{"compound": "Y3Pd2In3", "space_group": "P-62m", "system": "(0001) biaxial strain, ε = -2.4%", "method": "r2SCAN+D3(BJ)", "average of the two in-plane principal stresses (tension taken as positive) [GPa]": -2.533}
{"compound": "BaSbH", "space_group": "P1", "system": "(010) biaxial strain, ε = -1.5%", "method": "DFT (PBEsol)", "average of the two in-plane principal stresses (tension taken as positive) [GPa]": -0.769}